Q: What does r²SCAN give for Ti5Pd4P4 (I4/m)?
A: The elastic tensor component C16 is -11.2 GPa.

Q: What does PBEsol give for Ni2ZnSn3Pb (Cm)?
A: The isotropic aggregate VP is 3.829 km/s, the isotropic aggregate VS is 2.001 km/s and the elastic Debye temperature θD is 246.6 K.